Ni1 P1 Zr1 (P63/mmc) by DFT-r2SCAN → lowest plasma frequency of any direction 3.84 eV, highest plasma frequency of any direction 4.46 eV, root-mean-square Fermi velocity 4.08 10⁵ m/s, resistivity times mean free path 13.1 10⁻¹⁶ Ω m², resistivity times mean free path, along the best axis 11.9 10⁻¹⁶ Ω m², resistivity times mean free path, along the worst axis 13.9 10⁻¹⁶ Ω m²
Bi2 Sn1 (R3m) by DFT-r2SCAN → lowest plasma frequency of any direction 0.46 eV, highest plasma frequency of any direction 1.27 eV, root-mean-square Fermi velocity 4.09 10⁵ m/s, resistivity times mean free path 195.7 10⁻¹⁶ Ω m², resistivity times mean free path, along the best axis 144.2 10⁻¹⁶ Ω m², resistivity times mean free path, along the worst axis 684.4 10⁻¹⁶ Ω m²
Au3 Pd5 Th6 (R3) by DFT-PBE → lowest plasma frequency of any direction 1.78 eV, highest plasma frequency of any direction 2.12 eV, root-mean-square Fermi velocity 1.93 10⁵ m/s, resistivity times mean free path 28.5 10⁻¹⁶ Ω m², resistivity times mean free path, along the best axis 24.1 10⁻¹⁶ Ω m², resistivity times mean free path, along the worst axis 31.4 10⁻¹⁶ Ω m²
Sc5Tl3 (P63/mcm) by DFT-PBEsol → lowest plasma frequency of any direction 1.51 eV, highest plasma frequency of any direction 1.71 eV, root-mean-square Fermi velocity 1.30 10⁵ m/s, resistivity times mean free path 29.3 10⁻¹⁶ Ω m², resistivity times mean free path, along the best axis 25.7 10⁻¹⁶ Ω m², resistivity times mean free path, along the worst axis 31.4 10⁻¹⁶ Ω m²
AuThN (P4/nmm) by DFT-r2SCAN → lowest plasma frequency of any direction 1.57 eV, highest plasma frequency of any direction 5.13 eV, root-mean-square Fermi velocity 8.56 10⁵ m/s, resistivity times mean free path 24.7 10⁻¹⁶ Ω m², resistivity times mean free path, along the best axis 17.8 10⁻¹⁶ Ω m², resistivity times mean free path, along the worst axis 108.0 10⁻¹⁶ Ω m²
B20 PtAl (P213) by DFT-r2SCAN → lowest plasma frequency of any direction 2.91 eV, highest plasma frequency of any direction 2.91 eV, root-mean-square Fermi velocity 5.85 10⁵ m/s, resistivity times mean free path 37.0 10⁻¹⁶ Ω m², resistivity times mean free path, along the best axis 37.0 10⁻¹⁶ Ω m², resistivity times mean free path, along the worst axis 37.0 10⁻¹⁶ Ω m²
Ag2 Ca3 Pb3 Zn1 (P-6m2) by DFT-PBEsol → lowest plasma frequency of any direction 3.77 eV, highest plasma frequency of any direction 4.99 eV, root-mean-square Fermi velocity 6.31 10⁵ m/s, resistivity times mean free path 18.8 10⁻¹⁶ Ω m², resistivity times mean free path, along the best axis 14.0 10⁻¹⁶ Ω m², resistivity times mean free path, along the worst axis 22.7 10⁻¹⁶ Ω m²
In1 N3 Ti4 (P63/mmc) by DFT-r2SCAN → lowest plasma frequency of any direction 1.35 eV, highest plasma frequency of any direction 1.56 eV, resistivity times mean free path 65.4 10⁻¹⁶ Ω m², resistivity times mean free path, along the best axis 56.2 10⁻¹⁶ Ω m², resistivity times mean free path, along the worst axis 71.3 10⁻¹⁶ Ω m², root-mean-square Fermi velocity 2.49 10⁵ m/s
Ca1 N2 Ta1 (R-3m) by DFT-r2SCAN → lowest plasma frequency of any direction 3.94 eV, highest plasma frequency of any direction 5.99 eV, root-mean-square Fermi velocity 6.65 10⁵ m/s, resistivity times mean free path 11.5 10⁻¹⁶ Ω m², resistivity times mean free path, along the best axis 9.4 10⁻¹⁶ Ω m², resistivity times mean free path, along the worst axis 21.0 10⁻¹⁶ Ω m²
Hg3 Tl7 (P63mc) by DFT-r2SCAN → lowest plasma frequency of any direction 3.01 eV, highest plasma frequency of any direction 3.94 eV, root-mean-square Fermi velocity 5.72 10⁵ m/s, resistivity times mean free path 26.8 10⁻¹⁶ Ω m², resistivity times mean free path, along the best axis 20.1 10⁻¹⁶ Ω m², resistivity times mean free path, along the worst axis 32.2 10⁻¹⁶ Ω m²
Au1 Ge2 Sb1 Te4 (Cmmm) by r2SCAN+rVV10 → lowest plasma frequency of any direction 3.71 eV, highest plasma frequency of any direction 3.98 eV, root-mean-square Fermi velocity 7.80 10⁵ m/s, resistivity times mean free path 28.9 10⁻¹⁶ Ω m², resistivity times mean free path, along the best axis 26.6 10⁻¹⁶ Ω m², resistivity times mean free path, along the worst axis 32.8 10⁻¹⁶ Ω m²